DFT results

Formula; Space group; System; Method; Remark; Result
Ra2PoSe2; I4/mmm, no. 139; -; r2SCAN+rVV10 shifted to the HSE06 gap; -; "n_o(589 nm) 2.52; n (E ∥ c, λ = 589 nm) 3.52"
ML bismuth oxybromide/tantalum diselenide; -; -; r2SCAN+rVV10; -; "W_ad (unrelaxed) 0.228 J/m^2; interfacial spacing 3.408 Å; WF of the contact 5.602 eV"
Td-tantalum iridium telluride; -; single germanium impurity atom; r2SCAN+rVV10; it replaces Te; "dissolution energy at saturation 0.81 eV; solute-induced volume change -1.8 Å³ per solute atom"
MgZnIn4O8; Amm2, no. 38; -; r2SCAN meta-GGA; -; "lowest photon energy hν with α ≥ 10 μm⁻¹ 3.377 eV; reflectance at 589 nm 14.59 %; real part of the complex refractive index at 589 nm 2.234; absorption index k at 589 nm 0.060; real part of the complex refractive index at 193 nm 2.275; absorption index k at 193 nm 0.775"
PaP2S6; P42/m; -; r2SCAN+rVV10; -; "Pa-projected spin moment magnitude from a calculation with spin-orbit coupling 0.85 Bohr magnetons; net spin magnetic moment including spin–orbit interaction 0.93 μB per formula unit"
Y4AsS3; Pm-3m, no. 221; -; r2SCAN meta-GGA; -; "450 nm reflectance 11 %; 550 nm reflectance 23 %; 633 nm reflectance 70 %; 650 nm reflectance 73 %"
LiBaCuF6; P312, no. 149; -; r2SCAN meta-GGA; -; "average atomic basin volume of lithium from Bader analysis 2.9 Å³; average atomic basin volume of barium from Bader analysis 25.7 Å³; average atomic basin volume of copper from Bader analysis 7.0 Å³; average atomic basin volume of fluorine from Bader analysis 15.4 Å³"
Cr4Ni15Ga; P4/mmm, no. 123; -; r2SCAN meta-GGA; -; "Ga 4p orbital occupancy per atom 2.6; Ga 4p-band center vs. E_F (occupied states) -4.41 eV"
Ba2Ag3GaAl4; P-4m2; -; r2SCAN meta-GGA; -; "CIE L* 82; CIELAB a* 4; b* value 10; chroma C* 11"
C54 TiGe2; Fddd; (011) surface; r2SCAN meta-GGA; -; surface energy γ 1.43 J/m^2
BaB2Se4; Cccm, no. 66; V_Se, site 8k at 0.25 0.25 0.14; r2SCAN+rVV10 with HSE06 band edges; further charges may be stable; "zero-phonon transition energy for electron capture by the q = +2 defect 1.52 eV; lattice reorganization energy λ (e⁻ capture, initial q = +2) 0.48 eV; avg. phonon energy (e⁻ capture at q = +2) 37 meV; Huang–Rhys factor (lower bound) for electron capture in the +2 charge state 13.2; configuration-coordinate crossing-point barrier for electron capture by the +2 charge state 0.56 eV; emission peak energy for radiative electron capture in charge state +2 1.04 eV"
Mg8IrGe2; C2/m, no. 12; -; r2SCAN meta-GGA; -; "average atomic basin volume of magnesium from Bader analysis 7.4 Å³; average atomic basin volume of iridium from Bader analysis 60.7 Å³; average atomic basin volume of germanium from Bader analysis 46.4 Å³"